Calculated properties

| crystal | space group | method | result |
|---|---|---|---|
| double perovskite Ba$_2$ScOsO$_6$ | - | r²SCAN | conventional cell volume (Z = 4) 542.8 Å³ |
| LaRu4P12 | Im-3 | r²SCAN | volume of the unit cell 528.4 Å³; number of formula units Z 2 |